Calculated properties

GdMoB₄ [Pbam] by r²SCAN => Gd local moment 6.97 Bohr magnetons